{"compound": "Hf3ZrTa2W2Si4", "space_group": "Pm", "method": "MACE-MPA-0 (machine-learned potential)", "transverse acoustic velocity v_T in polycrystalline form [km/s]": 3.004, "θ_D from elastic constants [K]": 386.7}
{"compound": "zirconium orthogermanate", "space_group": "I4_1/amd", "system": "p-type carriers", "method": "HSE06 + SOC", "thermopower at 300 K for a doping level of 1e+18 cm⁻³ [μV K⁻¹]": 722, "thermopower at 300 K for a doping level of 1e+19 cm⁻³ [μV K⁻¹]": 524, "thermopower at 300 K for a doping level of 1e+20 cm⁻³ [μV K⁻¹]": 330, "thermopower at 300 K for a doping level of 1e+21 cm⁻³ [μV K⁻¹]": 152}
{"compound": "K3LaSb2O6", "space_group": "P-3m1", "method": "r2SCAN", "average Bader charge of K [e]": 0.84, "average Bader charge of La [e]": 2.18, "average Bader charge of Sb [e]": 1.72, "average Bader charge of O [e]": -1.36}
{"compound": "Si3(BO3)4", "space_group": "I-43d", "method": "r2SCAN", "crystal density [g/cc]": 2.02, "ΔE vs. competing phases [meV atom⁻¹]": 28, "cohesive energy [eV per atom]": 6.58}